Simulation summary

HSE06 gives Sc2InYB2N6 in Cm a cell volume (Z = 2) of 270.2 Å³ and a volume per atom of 11.26 Å³.

r2SCAN predicts that BaAu6Ge2 in P4/mmm has a cell volume of 185.5 Å³, a number of atoms in the cell of 9 and a volume per atom of 20.61 Å³.

r2SCAN+D4 predicts that CdMg3Zn2Se6 in P3m1 has a cell volume (12 atoms) of 303.0 Å³.

r2SCAN+rVV10 predicts that ZnMgSi2P4 in I-4 has a cell volume of 315.5 Å³ and a number of formula units Z of 2.

HSE06 predicts that In2AgNaTe4 in I-42m has a cell volume of 577.2 Å³ and a number of atoms in the cell of 16.

PET-OMAD-S (machine-learned potential) gives Al4GaP2As3 in R3m a cell volume (hexagonal axes, 30 atoms) of 655.1 Å³.

HSE06 predicts that CdCu2GeTe2S2 in C2 has a cell volume of 386.6 Å³, a number of atoms in the cell of 16 and a volume per atom of 24.16 Å³.

MACE-MPA-0 (machine-learned potential) gives LaSeCl in Pnma a cell volume (Z = 4) of 306.5 Å³ and a volume per atom of 25.54 Å³.

PET-MAD-S 1.6+D3(BJ) (machine-learned potential) gives ZrSn2S3Se3 in P3m1 a cell volume (9 atoms) of 220.2 Å³.

rVV10 gives SnIrSe4 in P2/m a cell volume (6 atoms) of 140.7 Å³.

MS0 gives AuRb2Cs3SbP in R3m a cell volume (hexagonal axes, Z = 3) of 971.5 Å³.

r2SCAN+D3(BJ) gives Sn3S2SeTe3 in R3 a cell volume (hexagonal axes) of 761.7 Å³ and a number of formula units Z of 3.

r2SCAN gives ReCaO3 in R-3 a cell volume (hexagonal axes) of 386.4 Å³ and a number of formula units Z of 6.

PBEsol predicts that Sc5Sb4S in I4/m has a cell volume of 458.9 Å³ and a number of atoms in the cell of 20.

r2SCAN gives CrBa3N3 in P6_3/m a cell volume (Z = 2) of 328.0 Å³.

r2SCAN predicts that Ag3LiPd2Y6 in I4mm has a cell volume (24 atoms) of 555.2 Å³.

r2SCAN+U gives MoNiNaF6 in R3 a cell volume (hexagonal axes, Z = 3) of 362.9 Å³ and a volume per atom of 13.44 Å³.

PBEsol gives WHfN in P3m1 a cell volume of 40.19 Å³ and a number of atoms in the cell of 3.

rVV10 gives SeAsPO6F2 in P3 a cell volume of 152.8 Å³ and a number of atoms in the cell of 11.

r2SCAN+rVV10 gives Ga2Mn in P4/mmm a cell volume (3 atoms) of 48.27 Å³ and a volume per atom of 16.09 Å³.

HSE06+D3(BJ) gives CuSeO3 in P-1 (remark: not the ground state) a cell volume (Z = 2) of 136.7 Å³ and a volume per atom of 13.67 Å³.

r2SCAN gives Al2Nb3 in P4/mbm a cell volume (10 atoms) of 171.1 Å³.

r2SCAN predicts that Ti5Si3C in P63/mcm has a cell volume (Z = 2) of 247.9 Å³.

r2SCAN predicts that MgNi4Sb2 in I4/mcm has a cell volume (28 atoms) of 430.9 Å³ and a volume per atom of 15.39 Å³.